Computed values

We ran r2SCAN meta-GGA on the point defect C_i in GeSiS4 in I-4, #82 and found that its change in the cell's net magnetic moment due to a single carbon interstitial is 0.00 μB.